## K2PbSTe in P21/m
DFT (r2SCAN) results
unit cell volume (10 atoms): 391.9 Å³
volume per atom: 39.19 Å³

## CaGaSb₂ in C2/m
DFT (r2SCAN) results
unit cell volume (Z = 8): 948.5 Å³

## Pb2CdSnS4 in R-3m
DFT-PBEsol results
unit cell volume (hexagonal axes, Z = 3): 566.6 Å³
volume per atom: 23.61 Å³

## TiFe₄Au in F-43m
DFT-PBEsol results
remark: doubtful
volume of the conventional unit cell: 297.8 Å³
number of atoms in the cell: 24